Compound  Symmetry  Theory  Lattice constant a [Å]  Lattice constant c [Å]
YSi3  I4/mmm  GGA-PBEsol  7.149  10.72